Simulation summary

We ran r²SCAN with HSE06 band edges on the VPd2/AlN (10-10) interface (remark: this method failed its lab check) and found that its electron barrier is 3.04 eV and its hole barrier is 2.57 eV.
When the Ru/α-Ga2O3 (11-20) interface is calculated with r²SCAN with HSE06 band edges (remark: this method failed its lab check), the electron barrier is 1.00 eV and the hole barrier is 3.63 eV.